DFT results

Ta2RhPt in Cmmm by r²SCAN => plasma frequency 6.85 eV, r.m.s. Fermi speed 6.69 ×10⁵ m/s, ρ·λ 7.31 ×10⁻¹⁶ Ω m², lowest Drude plasma frequency 6.77 eV, maximum Drude plasma frequency 6.92 eV, ρλ product along the best axis 6.93 ×10⁻¹⁶ Ω m²
Fe-Pd-Au compound FePdAu2 in P4/mmm by r²SCAN => plasma frequency 6.04 eV, r.m.s. Fermi speed 7.01 ×10⁵ m/s, ρ·λ 10.8 ×10⁻¹⁶ Ω m², lowest Drude plasma frequency 5.77 eV, maximum Drude plasma frequency 6.17 eV, ρλ product along the best axis 9.59 ×10⁻¹⁶ Ω m²